Simulation summary

Crystal & Space group & Case & Theory & Average lattice thermal conductivity at room temperature from the Boltzmann transport equation with a machine-learned potential [W/(m K)] & Highest principal lattice thermal conductivity at room temperature from the Peierls–Boltzmann equation with a machine-learned force field [W/(m K)] & Lattice thermal conductivity along the least conductive direction at room temperature (BTE, machine-learned potential) [W/(m K)] & Highest-to-lowest directional ratio of lattice thermal conductivity κ$_l$ at room temperature obtained by solving the BTE with a machine learning potential (MLP) & Tr(κ$_L$)/3 of the isotope-pure crystal at room temperature from the phonon Boltzmann equation with an ML interatomic potential [W/(m K)] & MLIP-predicted mean relative line width of the phonon modes at room temperature from the Peierls-Boltzmann equation [%] \\
\hline
trigonal ordered Rb$_{0.5}$Na$_{0.5}$NbS$_2$ & P$\bar{3}$m1, #164 & temperature: 300 & Boltzmann equation in PET-MAD, on a structure that the potential relaxed and DFT didn't & 9.38 & 12.77 & 2.60 & 4.90 & 9.49 & 0.9 \\
CaIrAs & P213 & temperature: 300, grain: 50 & Boltzmann equation in PET-MAD, on a structure that the potential relaxed and DFT didn't & 1.15 & 1.15 & 1.15 & 1.00 & 1.15 & 2.7 \\
rhombohedral AsCuSe$_2$Sm$_2$ & R3m, #160 & temperature: 300 & Boltzmann equation in PET-OMat, on a structure that the potential relaxed and DFT didn't & 2.68 & 3.12 & 1.80 & 1.73 & 2.70 & 3.4 \\
monoclinic CsGa$_2$In$_3$Te$_8$ & C2/m, #12 & temperature: 300 & Boltzmann equation in PET-MAD, on a structure that the potential relaxed and DFT didn't & 0.46 & 0.87 & 0.16 & 5.29 & 0.46 & 5.7 \\
trigonal Ca$_2$I$_6$Sr & P312, #149 & temperature: 300 & Boltzmann equation in PET-MAD, on a structure that the potential relaxed and DFT didn't & 0.58 & 0.64 & 0.55 & 1.16 & 0.58 & 3.7 \\
Li2MgHfF8 & I-4 & temperature: 300 & Boltzmann equation in PET-MAD, on a structure that the potential relaxed and DFT didn't & 2.03 & 2.16 & 1.78 & 1.22 & 2.04 & 6.1 \\
SrBeF4 & Pna21 & temperature: 300 & Boltzmann equation in PET-MAD, on a structure that the potential relaxed and DFT didn't & 1.04 & 1.17 & 0.89 & 1.32 & 1.04 & 6.4 \\
tetragonal Ba$_2$BeN$_2$ & I4/mmm, #139 & temperature: 300 & Boltzmann equation in PET-MAD, on a structure that the potential relaxed and DFT didn't & 3.14 & 3.16 & 3.11 & 1.01 & 3.15 & 5.1 \\